We ran PBE on Y3Fe3Ga8 (#71) and found that its total magnetic moment is 0.00 μB per formula unit. We ran r²SCAN on RbBaPdF6 (Imma) and found that its total magnetic moment is 0.00 μB per formula unit. When CaAl2Ge2O8 (#147) is calculated with r²SCAN, the total magnetic moment is 0.00 μB per formula unit. When Rh2CoAl3 (#123) is calculated with HISS, the total magnetic moment is 0.90 μB per formula unit. We ran r²SCAN on Sr3Zn2O5 (#68) and found that its total magnetic moment is 0.00 μB per formula unit. We ran r²SCAN+rVV10 on RbIn2Sn2 (#139) and found that its total magnetic moment is 0.00 μB per formula unit. When BaCuH (#194) is calculated with r²SCAN, the total magnetic moment is 0.00 μB per formula unit. When RbURuO6 (Imma) is calculated with r²SCAN, the total magnetic moment is 0.00 μB per formula unit.